Laboratory data

compound	volume of the conventional unit cell (experimental)
Zr(Al0.25Fe0.75)2 (alloy, C14, P63/mmc, Z = 4)	183.2 Å³, or 15.27 Å³ per atom
Zr3Hg (A15, Pm-3n, Z = 2)	171.9 Å³, or 21.48 Å³ per atom